Calculated properties

monoclinic zirconium dioxide (P21/c, no. 14), Al_Zr-Sc_Zr | HSE06 (remark: shallow levels aren't counted) | lowest stable net charge -2 e
cubic yttria, Si_Y-Si_Y | HSE06 (remark: the host may rearrange around Si_Y–Si_Y(-2); shallow levels aren't counted) | lowest stable net charge -2 e
4H-silicon carbide, B_Si-V_Si | HSE06 (remark: B_Si–v_Si(-4) may not be converged; B_Si–v_Si can rearrange into a lower defect; shallow levels aren't counted) | lowest stable net charge -4 e
alpha-quartz germania (P3121, no. 152), Al_Ge-Hf_Ge | HSE06 (remark: shallow levels aren't counted) | lowest stable net charge -1 e
diamond cubic silicon (Fd-3m, no. 227), Sb_Si-Cl_i | HSE06 (remark: shallow levels aren't counted) | lowest stable net charge 0 e
zinc-blende gallium(III) phosphide, N_P-V_P | HSE06 (remark: N_P–v_P(-3) can rearrange into a lower defect; N_P–v_P can rearrange into a lower defect; shallow levels aren't counted) | lowest stable net charge -3 e
zinc-blende ZnS, Ag_Zn-V_Zn | HSE06 (remark: Ag_Zn–v_Zn can rearrange into a lower defect; shallow levels aren't counted) | lowest stable net charge -3 e
zircon (ZrSiO4), N_O-Y_Zr | HSE06 (remark: shallow levels aren't counted) | lowest stable net charge -2 e
β-gallium(III) oxide (C2/m, no. 12), S_O-Zr_Ga | HSE06 (remark: shallow levels aren't counted) | lowest stable net charge 1 e
sinoite (disilicon dinitride oxide), F_O-N_O | HSE06 (remark: F_O–N_O(-2) has rearranged away from the named sites; shallow levels aren't counted) | lowest stable net charge -2 e
o-hafnia (Pca21, no. 29), Ti_Hf-Y_Hf | HSE06 (remark: shallow levels aren't counted) | lowest stable net charge -3 e